Simulation summary

CaScGaS4 (space group Imma) | r2SCAN | Ca RMS displacement per axis at 0 K 0.050 Å | Sc RMS displacement per axis at 0 K 0.048 Å | Ga RMS displacement per axis at 0 K 0.042 Å | S RMS displacement per axis at 0 K 0.052 Å
indium sesquiselenide (In2Se3) (space group I41md) | r²SCAN+rVV10 | In RMS displacement per axis at 0 K 0.046 Å | Se RMS displacement per axis at 0 K 0.053 Å
β-indium(III) iodate | r²SCAN+rVV10 | In RMS displacement per axis at 0 K 0.037 Å | I RMS displacement per axis at 0 K 0.037 Å | O RMS displacement per axis at 0 K 0.065 Å
CuCoCrO4 (space group P4122) | r²SCAN+U | Cu RMS displacement per axis at 0 K 0.046 Å | Co RMS displacement per axis at 0 K 0.033 Å | Cr RMS displacement per axis at 0 K 0.036 Å | O RMS displacement per axis at 0 K 0.049 Å
NiIrF6 (space group R-3) | r²SCAN+U | Ni RMS displacement per axis at 0 K 0.041 Å | Ir RMS displacement per axis at 0 K 0.029 Å | F RMS displacement per axis at 0 K 0.061 Å
AlSiAsSe (space group P3m1) | r²SCAN+rVV10 | Al RMS displacement per axis at 0 K 0.053 Å | Si RMS displacement per axis at 0 K 0.051 Å | As RMS displacement per axis at 0 K 0.044 Å | Se RMS displacement per axis at 0 K 0.044 Å
HgAsP (space group R3m) | r²SCAN+rVV10 | Hg RMS displacement per axis at 0 K 0.059 Å | As RMS displacement per axis at 0 K 0.046 Å | P RMS displacement per axis at 0 K 0.054 Å
Ag(XeF2)2(PF6) (space group I4/mcm) | r²SCAN+rVV10 | Ag RMS displacement per axis at 0 K 0.050 Å | P RMS displacement per axis at 0 K 0.049 Å | Xe RMS displacement per axis at 0 K 0.044 Å | F RMS displacement per axis at 0 K 0.077 Å